Calculated properties

## BaV₂S₅ (space group Pmmn, orthorhombic), double counting: following, bands: r2scan, kelvin: 600
r²SCAN+DMFT at 600 K, paramagnetic results
theoretical energy gap of the paramagnetic state from dynamical mean-field theory: 0.0 eV
largest screened local moment along one axis from paramagnetic DMFT: 0.85 μB
max. local √⟨m_z²⟩ (DMFT): 1.81 μB